Simulation summary

| Crystal | Space group | Case | Functional | κL,a [W/mK] | LTC along the b-axis [W/mK] | κL,c [W/mK] |
|---|---|---|---|---|---|---|
| GaMoO3 | C2/c | at 600 K | r²SCAN+U | 6.9 | 5.5 | 7.8 |